Calculated properties

NbS2BrCl (space group P-1)
functional: r²SCAN+rVV10 shifted to the HSE06 gap
calculated onset above band gap: 0.25 eV
onset of direct absorption at 10 per μm: 3.65 eV
direct absorption at 589 nm: 0.00 per μm
efficiency of an ideal solar cell 0.5 μm thick by direct absorption: 8.7 %

SrMgGa2Al2 (space group P-3m1)
functional: r2SCAN
absorption of a small sphere in water (400 to 700 nm): 12 μm²/μm³
absorption of a small sphere in water (700 to 1350 nm): 5.4 μm²/μm³

Mg3Ag6Ga (space group P21/m)
functional: r2SCAN
states at the Fermi level per eV per atom of its element (Ag 4d): 0.034
states at the Fermi level per eV per atom of its element (Ga 4s): 0.13
states at the Fermi level per eV per atom of its element (Ga 4p): 0.42

SrBiS2F (space group P4/nmm), F on S's site, site 2c at 0.25 0.25 0.81
functional: DD-RSH-CAM
remark: further charges may be stable; By its imaginary polar vibration the perfect crystal would distort at 0 K, and these numbers are for the undistorted form
transition level above valence band (+1/0): 1.17 eV
transition level below conduction band (+1/0): 0.00 eV

Eu2TlS3 (space group P-3m1)
functional: r²SCAN+rVV10
electrons per atom (filled shells, Tl 6s): 1.9
band centre from the Fermi level (filled shells, Tl 6s): -4.14 eV
electrons per atom (filled shells, Tl 6p): 0.9
electrons per atom (filled shells, Eu 5d): 1.6
electrons per atom (filled shells, Eu 4f): 6.6
band centre from the Fermi level (filled shells, Eu 4f): -0.59 eV

amorphous Se-Ge-As-Te (28 at.% Ge, 22 at.% As and 14 at.% Te, balance Se)
functional: r²SCAN+rVV10
remark: a learned potential made the glass
density: 4.686 g/cm³
Young's modulus: 23.112 GPa
mean coordination: 2.773
mean bond length: 2.474 Å
formation energy: -0.058 eV/atom

1:2 ordered perovskite barium calcium niobate, (0001)-oriented surface, terminated by half a layer of Ca over Ba
functional: r2SCAN
surface energy: 1.2 J/m²

NdGa2 (10-12) on a cubic tantalum nitride (100) substrate
functional: r²SCAN+rVV10
work of separation: 1.84 J/m²
shortest distance across: 2.16 Å
contact potential: 0.968 eV

AuTe2Cl (space group Cmcm), CB electrons
functional: HSE06 + SOC
Seebeck coefficient at 300 K (doping 1e+21 per cm³): -55 μV/K

Sn3FeSr (space group I4mm)
functional: r2SCAN
formation energy: -0.2 eV per atom

Li6CoFe(CO3)2(PO4)2 (space group Pm)
functional: r²SCAN+U
field gradient Vzz (Co): -9.03 ×10²¹ V/m²
field gradient's asymmetry (Co): 0.70
quadrupole coupling size (Co): 91.7 MHz
highest NQR line (Co): 18.6 MHz
field gradient Vzz (Fe): 13.7 ×10²¹ V/m²
field gradient's asymmetry (Fe): 0.39

Au3N20O56As (space group P-1), (001)-oriented surface
functional: r²SCAN+rVV10
remark: perhaps lowered by a distortion
surface energy: 0.2 J/m²